HSE06 gives LiAgAl2Te3Se [Cm] a ΔEf of -0.73 eV per atom. r2SCAN0 gives lutetium hafnate [#12] a ΔEf of -3.77 eV per atom.